First-principles data

Bi4SeS3I4 (Pm) by LDA => conventional cell volume 355.3 Å³, number of formula units Z 1
MgCdZn4O6 (C2/m) by r2SCAN => conventional cell volume 247.1 Å³, number of formula units Z 2
CrMoNi10 (I4/mmm) by PBEsol => conventional cell volume (Z = 2) 259.7 Å³, volume per atom 10.82 Å³
EuSc2Se4 (Pnma) by r2SCAN => conventional cell volume (28 atoms) 680.7 Å³, volume per atom 24.31 Å³
Tl2Cu2SnSe4 (Fmm2) by PBEsol => conventional cell volume 852.6 Å³, number of formula units Z 4, volume per atom 23.68 Å³
YAl2 (Cmmm) by r2SCAN => conventional cell volume 250.0 Å³, number of formula units Z 4
SnGe (R-3m) by LDA => conventional cell volume (hexagonal axes) 343.5 Å³, number of formula units Z 6, volume per atom 28.63 Å³
GaScO3 (P3m1) by MACE-MPA-0 (machine-learned potential) => conventional cell volume (Z = 1) 58.60 Å³
Cu3VTeS3 (R3m) by r2SCAN => conventional cell volume (hexagonal axes, Z = 3) 500.2 Å³, volume per atom 20.84 Å³
GeSb2Se2Te2 (I-4m2) by PET-OMat-S (machine-learned potential) => conventional cell volume 418.0 Å³, number of atoms in the cell 14
Sr5TaSb3O15 (P3m1) by HSE06 => conventional cell volume (Z = 1) 320.2 Å³, volume per atom 13.34 Å³
Ca6Co9Ni4Sb (I4/mcm) by r2SCAN => conventional cell volume (80 atoms) 1452 Å³
Zr2Tl3Al3 (P-4m2) by LDA => conventional cell volume (8 atoms) 158.5 Å³
CaZnSi (C2/m) by HSE06 => conventional cell volume 239.9 Å³, number of formula units Z 4, volume per atom 19.99 Å³
MnGe16MoSi6O48 (P1) by r2SCAN => conventional cell volume (72 atoms) 966.2 Å³, volume per atom 13.42 Å³
CaVAsO6 (P-31c) by r2SCAN => conventional cell volume (Z = 2) 210.1 Å³
VMn2As (Fm-3m) by PET-OMat-S (machine-learned potential) => conventional cell volume 187.9 Å³, number of formula units Z 4
ZrTiVN3 (P3m1) by r2SCAN => conventional cell volume 60.49 Å³, number of atoms in the cell 6
K2TeI2Cl4 (Pnnm) by r2SCAN+rVV10 => conventional cell volume 672.8 Å³, number of formula units Z 2, volume per atom 37.38 Å³
Ta4W5 (I4/mmm) by PBEsol => conventional cell volume 295.5 Å³, number of atoms in the cell 18
Ag5Al3Se6I2 (I-43m) by r2SCAN+rVV10 => conventional cell volume 1674 Å³, number of atoms in the cell 64, volume per atom 26.15 Å³
ScCoSiC (Pmc21) by r2SCAN => conventional cell volume 326.5 Å³, number of atoms in the cell 24, volume per atom 13.60 Å³
cobalt monosilicide (Immm) by HISS => conventional cell volume 87.24 Å³, number of atoms in the cell 8
H-phase Ti2AlN by PBEsol => conventional cell volume (Z = 2) 103.4 Å³
V3PtC (Imma) by r2SCAN => conventional cell volume (Z = 4) 249.0 Å³
B5P2As2Sb (R3m) by HSE06 => conventional cell volume (hexagonal axes) 407.7 Å³, number of formula units Z 3
NbWCN (Fdd2) by LDA => conventional cell volume 660.9 Å³, number of atoms in the cell 64
Ti5CN4 (I4/m) by r2SCAN => conventional cell volume (20 atoms) 193.0 Å³
MgCdHf2Bi2 (Cmcm) by r2SCAN => conventional cell volume 587.1 Å³, number of formula units Z 4
V4GaGe (P4/mmm) by MACE-MPA-0 (machine-learned potential) => conventional cell volume (6 atoms) 82.89 Å³
Al2SeSBr2 (P-1) by r2SCAN+D3(BJ) => conventional cell volume (12 atoms) 326.7 Å³, volume per atom 27.23 Å³
NbBeSi (P-62m) by r2SCAN => conventional cell volume (9 atoms) 118.7 Å³